According to PET-OMat-S (machine-learned potential), InGaAsP [P-4m2] (-0.75% uniaxial strain along [001]) has a lowest optical phonon at the zone centre (negative if imaginary) of 51.34 cm⁻¹.
According to rVV10, Ge$_2$S$_3$Se [Pm, #6] (same cell size and shape as Hf$_2$S$_3$Se) has a lowest optical phonon at the zone centre (negative if imaginary) of 71.41 cm⁻¹.
At the r2SCAN meta-GGA level, In$_2$S$_3$ [C2/m, #12] shows a lowest optical phonon at the zone centre (negative if imaginary) of 43.48 cm⁻¹, a mean lattice thermal conductivity at 300 K of 1.115 W/(m K) and a mean lattice thermal conductivity at 300 K with a single isotope of each element of 1.116 W/(m K).
According to r2SCAN meta-GGA, ZrHfO$_4$ [Pmmn, #59] (+1.5% shear, axes [010] and [100]) has a lowest optical phonon at the zone centre (negative if imaginary) of 29.51 cm⁻¹.
According to r2SCAN meta-GGA, TlBiS2 [R-3m] (at 1 GPa) has a lowest optical phonon at the zone centre (negative if imaginary) of 41.90 cm⁻¹.
According to HSE06+D3(BJ), Au3SF2 [Immm] has a lowest optical phonon at the zone centre (negative if imaginary) of -82.79 cm⁻¹.
According to r2SCAN meta-GGA, ZnLi$_2$GeTe$_4$ [I$\bar{4}$2m, #121] has a lowest optical phonon at the zone centre (negative if imaginary) of 52.12 cm⁻¹.
At the r2SCAN meta-GGA level, HfCaF$_6$ [Fm$\bar{3}$m, #225] shows a lowest optical phonon at the zone centre (negative if imaginary) of 18.08 cm⁻¹.
According to r2SCAN meta-GGA, Au$_3$ScY$_2$O$_6$ [C2/m, #12] has a lowest optical phonon at the zone centre (negative if imaginary) of -39.61 cm⁻¹, a mean electronic relative permittivity of 5.563 and a long-wavelength refractive index (mean over directions) of 2.359.
At the MACE-MPA-0 (machine-learned potential) level, SrBaTe$_2$ [R$\bar{3}$m, #166] (+3% axial strain in the [11$\bar{2}$0] direction) shows a lowest optical phonon at the zone centre (negative if imaginary) of 73.36 cm⁻¹.
According to HSE06 hybrid DFT, BiLi$_2$Rb$_4$Sb [Amm2, #38] (-3% axial strain in the [001] direction) has a lowest optical phonon at the zone centre (negative if imaginary) of 40.28 cm⁻¹.
According to SevenNet-0 (machine-learned potential), paramontroseite VO2 [Pnma] (+2.4% biaxial strain in the (010) plane, other dimensions held) (remark: doubtful: it relaxed to a cell whose proportions differ from the given one's by over 8%) has a lowest optical phonon at the zone centre (negative if imaginary) of -67.72 cm⁻¹.
At the HSE06 hybrid DFT level, Be$_5$MgS$_2$Te$_4$ [P3m1, #156] (+3% axial strain in the [0001] direction) shows a lowest optical phonon at the zone centre (negative if imaginary) of 34.89 cm⁻¹.
According to r2SCAN meta-GGA, Cu$_2$NiSi [I$\bar{4}$m2, #119] has a lowest optical phonon at the zone centre (negative if imaginary) of 146.9 cm⁻¹.
At the DFT (PBEsol) level, Sc$_2$P [P4/nmm, #129] shows a lowest optical phonon at the zone centre (negative if imaginary) of 170.8 cm⁻¹, a resistivity from phonons at 300 K (in the basal plane) of 26.23 μΩ cm, a resistivity from phonons at 300 K (along c) of 175.3 μΩ cm, an electron-phonon coupling constant λ of 0.301 and an electrons' mean free path at 300 K of 4.437 nm.
According to r2SCAN meta-GGA, SnAg$_4$Sb [P4mm, #99] has a lowest optical phonon at the zone centre (negative if imaginary) of 46.92 cm⁻¹.
As measured, GaP (F-43m) has an electronic permittivity of 8.998 (single crystal, 300 K, infrared optical measurement) and a refractive index of 3.31. At the r2SCAN meta-GGA level, wurtzite GaP [P63mc] shows a lowest optical phonon at the zone centre (negative if imaginary) of 81.77 cm⁻¹, a mean electronic relative permittivity of 9.192 and a long-wavelength refractive index (mean over directions) of 3.032.
At the SOGGA level, Cu$_2$RuV [P4/mmm, #123] shows a lowest optical phonon at the zone centre (negative if imaginary) of 171.6 cm⁻¹.
At the SevenNet-l3i5 (machine-learned potential) level, NbTi$_3$CN$_3$ [P4/mmm, #123] shows a lowest optical phonon at the zone centre (negative if imaginary) of 161.1 cm⁻¹.
At the r2SCAN meta-GGA level, Sn$_3$AsO$_4$F$_3$ [R3, #146] (same cell size and shape as Sn$_3$PO$_4$F$_3$) shows a lowest optical phonon at the zone centre (negative if imaginary) of 61.83 cm⁻¹, a mean electronic relative permittivity of 3.653, a long-wavelength refractive index (mean over directions) of 1.911 and a birefringence (extraordinary less ordinary index) of 0.023.
At the PET-MAD-S 1.6 (machine-learned potential) level, ScInAuAl [Pmmm] shows a lowest optical phonon at the zone centre (negative if imaginary) of 50.70 cm⁻¹.
According to DFT (PBEsol), CdMgSe$_2$ [P4/mmm, #123] has a lowest optical phonon at the zone centre (negative if imaginary) of 49.07 cm⁻¹.
At the PBEsol+SOC level, CsPbCO3F [P-6m2] (+1.5% biaxial strain in the (0001) plane) shows a lowest optical phonon at the zone centre (negative if imaginary) of -53.03 cm⁻¹.
At the GFN1-xTB (tight binding) level, Pb4SSe2Te [R3m] (at 6 GPa) shows a lowest optical phonon at the zone centre (negative if imaginary) of 45.92 cm⁻¹.
At the BEEF-vdW level, L12 Au$_3$Pt shows a lowest optical phonon at the zone centre (negative if imaginary) of 83.73 cm⁻¹.
At the PET-MAD-S 1.6 (machine-learned potential) level, B$_7$P$_2$As$_3$Sb$_2$ [R3m, #160] ((11$\bar{2}$0) plane strained biaxially by +3.6%, remaining dimensions unchanged) shows a lowest optical phonon at the zone centre (negative if imaginary) of 62.36 cm⁻¹.
At the r2SCAN meta-GGA level, Sc2CS [R3m] shows a lowest optical phonon at the zone centre (negative if imaginary) of 206.6 cm⁻¹.
According to PET-OMat-S (machine-learned potential), Cu$_3$Mg$_2$Ge [R$\bar{3}$m, #166] has a lowest optical phonon at the zone centre (negative if imaginary) of 85.72 cm⁻¹.
At the DFT (PBEsol) level, Rh$_3$HfTi$_2$ [P4/mmm, #123] shows a lowest optical phonon at the zone centre (negative if imaginary) of 72.01 cm⁻¹, a resistivity from phonons at 300 K (in the basal plane) of 39.41 μΩ cm, a resistivity from phonons at 300 K (along c) of 82.43 μΩ cm, an electron-phonon coupling constant λ of 0.622 and an electrons' mean free path at 300 K of 3.172 nm.
At the HISS+SOC level, SrZrP2O8 [P-3] shows a lowest optical phonon at the zone centre (negative if imaginary) of -55.55 cm⁻¹.
According to HSE06 hybrid DFT, CaSn2Sb [P4/mmm] (-3% biaxial strain in the (001) plane) has a lowest optical phonon at the zone centre (negative if imaginary) of 46.89 cm⁻¹.
According to r2SCAN meta-GGA, WNb [Fd$\bar{3}$m, #227] (-3% [001] uniaxial strain, lateral dimensions fixed) has a lowest optical phonon at the zone centre (negative if imaginary) of 177.2 cm⁻¹.